DFT results

compound	space group	case	method	Curie-Weiss temperature from energy mapping [K]
InV2O6	P-1, No. 2	transition: Curie	r2SCAN fit to orders	63